r2SCAN meta-GGA gives CaGa2Rh4Si (space group R-3m) a Ga quadrupolar coupling constant C_Q (absolute value) of 30.0 MHz, a position of the highest-frequency peak in the gallium NQR spectrum of 15.0 MHz, a Si-site V_zz of -3.70 ×10²¹ V/m² and a (V_xx − V_yy)/V_zz at the Si site of 0.00.
r²SCAN+U predicts that BaCrLaO4 (space group I4mm) has a La quadrupolar coupling constant C_Q (absolute value) of 55.7 MHz, a position of the highest-frequency peak in the lanthanum NQR spectrum of 11.9 MHz, a Cr-site V_zz of 2.28 ×10²¹ V/m², a (V_xx − V_yy)/V_zz at the Cr site of 0.00, a Cr quadrupolar coupling constant C_Q (absolute value) of 8.28 MHz and a position of the highest-frequency peak in the chromium NQR spectrum of 4.14 MHz.
r2SCAN meta-GGA predicts that F4O2Rb2Ru (space group C2/m) has a Ru quadrupolar coupling constant C_Q (absolute value) of 149 MHz, a position of the highest-frequency peak in the ruthenium NQR spectrum of 44.8 MHz, an O-site V_zz of -8.07 ×10²¹ V/m², a (V_xx − V_yy)/V_zz at the O site of 0.02, an O quadrupolar coupling constant C_Q (absolute value) of 5.00 MHz and a position of the highest-frequency peak in the oxygen NQR spectrum of 1.50 MHz.
r2SCAN meta-GGA predicts that Al4PdRuY2 (space group Amm2) has a Pd quadrupolar coupling constant C_Q (absolute value) of 70.6 MHz and a position of the highest-frequency peak in the palladium NQR spectrum of 19.6 MHz.
r²SCAN+rVV10 gives K2LiInAs2 (space group Cmce) an In quadrupolar coupling constant C_Q (absolute value) of 18.1 MHz and a position of the highest-frequency peak in the indium NQR spectrum of 3.01 MHz.
r2SCAN meta-GGA gives Au11CaIn (space group C2/m) an In quadrupolar coupling constant C_Q (absolute value) of 178 MHz and a position of the highest-frequency peak in the indium NQR spectrum of 29.7 MHz.
r2SCAN meta-GGA gives Gd2IrAl4Ge2 (space group I4/mmm) an Al quadrupolar coupling constant C_Q (absolute value) of 15.8 MHz and a position of the highest-frequency peak in the aluminum NQR spectrum of 4.24 MHz.
r2SCAN meta-GGA predicts that Hf2NZr (space group Cmmm) has a Zr quadrupolar coupling constant C_Q (absolute value) of 18.8 MHz, a position of the highest-frequency peak in the zirconium NQR spectrum of 5.63 MHz, a N-site V_zz of 2.15 ×10²¹ V/m², a (V_xx − V_yy)/V_zz at the N site of 0.23, a N quadrupolar coupling constant C_Q (absolute value) of 1.06 MHz and a position of the highest-frequency peak in the nitrogen NQR spectrum of 0.858 MHz.
r²SCAN+rVV10 gives BaCuPaSe4 (space group P21/m) a Cu quadrupolar coupling constant C_Q (absolute value) of 4.55 MHz and a position of the highest-frequency peak in the copper NQR spectrum of 2.29 MHz.
r2SCAN meta-GGA gives Au4BaGe2 (space group C2/m) a Ge quadrupolar coupling constant C_Q (absolute value) of 38.8 MHz and a position of the highest-frequency peak in the germanium NQR spectrum of 6.46 MHz.
r2SCAN meta-GGA predicts that PRuSc (space group Pnma) has a Ru quadrupolar coupling constant C_Q (absolute value) of 65.3 MHz, a position of the highest-frequency peak in the ruthenium NQR spectrum of 19.3 MHz, a P-site V_zz of 1.21 ×10²¹ V/m² and a (V_xx − V_yy)/V_zz at the P site of 0.18.
r2SCAN meta-GGA predicts that LiNbAs2O7 (space group P1) has a Nb quadrupolar coupling constant C_Q (absolute value) of 56.0 MHz and a position of the highest-frequency peak in the niobium NQR spectrum of 9.23 MHz.